Simulation summary

When tetragonal CrRh4 (space group I4/m) is calculated with r²SCAN, the plasma energy is 6.46 eV, the root mean square (RMS) electron velocity on the Fermi surface is 5.00 ×10⁵ m/s, the ρ0λ product is 6.42 ×10⁻¹⁶ Ω m², the minimum plasma frequency is 6.39 eV, the largest principal plasma frequency is 6.60 eV and the product of bulk resistivity and mean free path (ρ0λ) along the optimal axis is 6.23 ×10⁻¹⁶ Ω m².
We ran r²SCAN+rVV10 shifted to the HSE06 gap on Rb6OSI2 (space group Fm-3m) and found that its direct-transition absorption coefficient α(589 nm) is 1.5 per μm and its ideal solar cell efficiency for a 0.5 μm thick absorber with direct absorption only is 19.2 %.
When monoclinic TiMo3Se5Te3 (space group Cm) (+1.5% (100) biaxial strain) is calculated with OFR2, the density of states within about 0.4 eV of the Fermi energy is 0.403 states/eV per atom.
When In_C in orthorhombic Si2(CN2)N2 (space group Aea2) is calculated with DD-RSH-CAM (remark: further charges may be stable), the luminescence band width at 300 K for capture of an electron by the defect with charge 0 is 0.70 eV.
We ran r²SCAN on tetragonal Mg2Pt9Sn (space group P4/mmm) and found that its elastic stiffness C11 is 292 GPa, its elastic stiffness C12 is 176 GPa, its elastic stiffness C13 is 171 GPa, its elastic stiffness C33 is 285 GPa, its elastic stiffness C44 is 93.0 GPa and its elastic stiffness C66 is 107 GPa.
When cubic TiPdCuGa (space group F-43m) is calculated with r²SCAN, the lowest zone-center optical phonon frequency (negative if imaginary) is 118.3 cm^-1.
When orthorhombic Sc3IrB7 (space group Cmcm) is calculated with r²SCAN, the average Bader volume of Sc is 9.9 Å³, the average Bader volume of Ir is 15.4 Å³ and the average Bader volume of B is 9.6 Å³.
We ran r²SCAN on neutral V_Mg in orthorhombic MgZnO2 (space group Pmc21) (in the magnesium-rich limit) and found that its ΔEf is 8.99 eV.
When monoclinic Pb2NiCl6 (space group P21/c) is calculated with r²SCAN+U+rVV10, the energy above the convex hull is 9 meV/atom, the density is 5.25 g/cm^3 and the formation energy with SOC is -1.190 eV per atom.
We ran rev-vdW-DF2 on N2O (space group Pnma) and found that its calculated Eg is 5.66 eV.
We ran r²SCAN with HSE06 band edges on P_i in elemental silicon-I (under the most favorable growth conditions for the defect) and found that its formation energy with the Fermi level at midgap is 3.60 eV.
When Ta_Ag in rhombohedral silver tantalate (space group R-3c) is calculated with r²SCAN with HSE06 band edges (remark: further charges may be stable), the ε(+4/+3) − Ev is 3.36 eV, the Ec − ε(+4/+3) is 0.02 eV, the ε(+3/+2) − Ev is 3.36 eV, the Ec − ε(+3/+2) is 0.01 eV, the ε(+2/+1) − Ev is 3.37 eV and the Ec − ε(+2/+1) is 0.00 eV.